{"formula": "Ni2P2Ti", "sg": "P-3m1", "xc": "HSE06", "unit cell volume [Å³]": 65.62, "number of atoms in the cell": 5}
{"formula": "Bi8Ga15IrO36", "sg": "P2", "xc": "r2SCANh", "cell volume (60 atoms) [Å³]": 779.4}
{"formula": "Nb4O9Sr2Zr", "sg": "P4/mmm", "xc": "r²SCAN", "conventional cell volume (16 atoms) [Å³]": 212.3}
{"formula": "ZnO (zinc(II) oxide)", "sg": "R3m", "xc": "PBE0", "volume of the unit cell (hexagonal axes) [Å³]": 357.6, "number of formula units Z": 15}
{"formula": "AcBa2NbO6", "sg": "P21/c", "xc": "r²SCAN", "conventional cell volume (20 atoms) [Å³]": 335.4, "volume per atom [Å³]": 16.77}
{"formula": "BaBi2O6", "sg": "P-31m", "xc": "r2SCAN+rVV10", "unit cell volume [Å³]": 155.0, "number of formula units Z": 1, "volume per atom [Å³]": 17.22}
{"formula": "Sc2AlBi3", "sg": "P-6m2", "xc": "GGA-PBE", "volume of the unit cell (Z = 1) [Å³]": 166.8}
{"formula": "CuF2 (cupric fluoride)", "sg": "Pca21", "xc": "r2SCAN+rVV10", "volume of the conventional unit cell (12 atoms) [Å³]": 135.5}
{"formula": "rock-salt vanadium mononitride", "sg": "Fm-3m", "xc": "GFN1-xTB (tight binding)", "unit cell volume (Z = 4) [Å³]": 66.43}
{"formula": "Mo2O5Sr", "sg": "Pmma", "xc": "r²SCAN", "unit cell volume (16 atoms) [Å³]": 188.6, "volume per atom [Å³]": 11.79}
{"formula": "Ag2CuMg", "sg": "Pmm2", "xc": "r²SCAN", "unit cell volume [Å³]": 64.58, "number of formula units Z": 1, "volume per atom [Å³]": 16.15}
{"formula": "K2Li2Se4Zr", "sg": "C2/m", "xc": "LDA", "unit cell volume (18 atoms) [Å³]": 406.7, "volume per atom [Å³]": 22.60}
{"formula": "Au2Ag3", "sg": "R-3m", "xc": "r²SCAN", "unit cell volume (hexagonal axes) [Å³]": 260.0, "number of formula units Z": 3}
{"formula": "As4O7", "sg": "R-3m", "xc": "r2SCAN+D4", "unit cell volume (hexagonal axes) [Å³]": 1008, "number of atoms in the cell": 66, "volume per atom [Å³]": 15.28}
{"formula": "Cd4N2Se", "sg": "I-4", "xc": "HSE06", "cell volume (Z = 2) [Å³]": 357.4}
{"formula": "Al5AsSb4", "sg": "R3m", "xc": "HSE06", "volume of the unit cell (hexagonal axes) [Å³]": 840.9, "number of formula units Z": 3}
{"formula": "BeMg2Se4Zn", "sg": "I-42m", "xc": "PET-MAD-S 1.6+D3(BJ) (machine-learned potential)", "cell volume V [Å³]": 360.0, "number of atoms in the cell": 16}
{"formula": "CaSb2Zn2", "sg": "P-3m1", "xc": "GGA-PBEsol", "cell volume [Å³]": 124.3, "number of formula units Z": 1}
{"formula": "Li4B4C4H", "sg": "Cm", "xc": "r²SCAN", "cell volume [Å³]": 379.1, "number of atoms in the cell": 52}
{"formula": "Cu2Sb-type manganese aluminum germanide", "xc": "GGA-PBEsol", "unit cell volume [Å³]": 86.34, "number of formula units Z": 2}
{"formula": "AlGa5N6", "sg": "Pmm2", "xc": "GFN1-xTB (tight binding)", "unit cell volume [Å³]": 153.7, "number of atoms in the cell": 12, "volume per atom [Å³]": 12.81}
{"formula": "AlCW2", "sg": "P63/mmc", "xc": "r2SCAN+SOC", "cell volume (Z = 2) [Å³]": 104.4}
{"formula": "Cd2MgS3", "sg": "I-4m2", "xc": "PET-OMAD-S (machine-learned potential)", "volume of the conventional unit cell (Z = 2) [Å³]": 287.6, "volume per atom [Å³]": 23.97}
{"formula": "AlGa5N5P", "sg": "Cm", "xc": "r2SCAN+rVV10", "volume of the conventional unit cell (Z = 2) [Å³]": 299.2}
{"formula": "CuIrRhW", "sg": "F222", "xc": "GGA-PBEsol", "volume of the unit cell [Å³]": 218.1, "number of formula units Z": 4, "volume per atom [Å³]": 13.63}
{"formula": "CGeSi2", "sg": "P-4m2", "xc": "MACE-MPA-0 (machine-learned potential)", "remark": "doubtful: it relaxed to a cell whose proportions differ from the given one's by over 8%", "conventional cell volume (4 atoms) [Å³]": 59.43}
{"formula": "AsSbSr3", "sg": "Pm-3m", "xc": "BLYP", "cell volume [Å³]": 207.0, "number of formula units Z": 1}
{"formula": "Cu5Sn", "sg": "R32", "xc": "r2SCAN+SOC", "unit cell volume (hexagonal axes) [Å³]": 236.4, "number of atoms in the cell": 18}
{"formula": "Cr5S3Te5", "sg": "Cm", "xc": "GGA-PBEsol", "cell volume V (26 atoms) [Å³]": 559.4}
{"formula": "Sr2NCl", "sg": "R-3m", "xc": "GGA-PBEsol", "cell volume (hexagonal axes, Z = 3) [Å³]": 269.4}
{"formula": "C3H5AuIN", "sg": "P21/m", "xc": "r2SCAN+D3(BJ)", "conventional cell volume [Å³]": 320.0, "number of atoms in the cell": 22}
{"formula": "infinite-layer CuO2Sr", "xc": "r2SCAN+U", "conventional cell volume (Z = 1) [Å³]": 52.84}